C18H18Br2N2O2 in P-1
functional: r2SCAN+rVV10
convex hull distance ΔE_hull: 215 meV/atom
cohesion energy: 4.89 eV/atom
ρ: 1.81 g/cc

NiO4P in Cmcm
functional: HSE06
calculated energy gap for one spin direction: 7.21 eV

F6NiW in R-3
functional: HSEsol
V/N: 12.9 A^3/atom

PbTh2N2 in I4/mmm
functional: r2SCAN
per-atom electron population of the occupied Th(5f) states: 0.6
Th 5f-band center vs. EF (occupied states): -2.16 eV
per-atom electron population of the occupied N(2p) states: 3.7
N 2p-band center vs. EF (occupied states): -2.88 eV

Ge4Ni2Sc3 in C2/m
functional: r2SCAN
per-atom electron population of the occupied Sc(3d) states: 1.9
Sc 3d-band center vs. EF (occupied states): -2.17 eV
per-atom electron population of the occupied Ni(3d) states: 8.9
Ni 3d-band center vs. EF (occupied states): -2.23 eV
per-atom electron population of the occupied Ge(4s) states: 1.4
Ge 4s-band center vs. EF (occupied states): -9.17 eV

FePd2Au3 in P-1
functional: r2SCAN
DOS at EF with SOC: 0.46 per eV per atom

Ba4NTe2 in I4/mmm
functional: r2SCAN+rVV10
incompressibility: 35 GPa

WTaTe4 in Cmm2, on the lattice of WTiTe4
functional: vdW-DF
D(E) averaged from about 0.2 eV below to about 0.2 eV above EF: 0.551 states/eV per atom

Al8Mg3Y in P3m1
functional: r2SCAN
shear modulus μ: 33.6 GPa
Young's modulus E: 87.5 GPa
Poisson coefficient: 0.30
ρ: 2.78 g/cc
inverse volume compressibility: 73.1 GPa
A^U: 0.07

In6AlAs6Bi in R3m
functional: r2SCAN
remark: without LO-TO splitting
highest-frequency Γ mode without LO–TO splitting: 285 1/cm

C4GeHf4Sn in I-4
functional: revTPSS
remark: doubtful: it includes the strain energy of another functional's geometry
formation energy: 0.04 eV/atom

Tm2OsB6 in Pbam
functional: r2SCAN
bare conduction-electron plasma energy Ep: 1.73 eV
lowest bare plasma energy over all polarisations: 1.29 eV
lowest plasmon energy: 20.96 eV
total solar absorptance of an opaque surface: 57 %
T_lum (film thickness 10 nm): 27 %
hyperbolic window width: 0.00 eV

Ca2RuH6 in Fm-3m, holes
functional: r2SCAN + SOC
remark: The holes are so heavy that they may hop rather than move in bands, which the calculation assumes
absolute Seebeck coefficient S(T = 900 K) at doping level N = 1e+18 cm⁻³: 958 μV/K
absolute Seebeck coefficient S(T = 900 K) at doping level N = 1e+19 cm⁻³: 760 μV/K
absolute Seebeck coefficient S(T = 900 K) at doping level N = 1e+20 cm⁻³: 562 μV/K
absolute Seebeck coefficient S(T = 900 K) at doping level N = 1e+21 cm⁻³: 365 μV/K

AgAsCaO4 in Cmcm
functional: r2SCAN
Pugh's ratio B/G: 2.53
longitudinal wave velocity: 5.47 km s⁻¹
sound velocity vT (shear mode): 2.78 km s⁻¹
mean sound velocity vm: 3.12 km s⁻¹
θD: 386 K
amorphous limit of the lattice thermal conductivity: 1.1 W/m·K

(1 1 2)-oriented Ba2CuO6W surface in I4/mmm, outermost layer half a layer of O, subsurface O and Ba2CuWO2, from the bulk band edges
functional: r2SCAN
E_vac − E_VBM: 5.97 eV

Cl6Na2SrV in R3
functional: HSE06
size of the largest magnetic moment inside any vanadium atomic sphere: 2.53 μB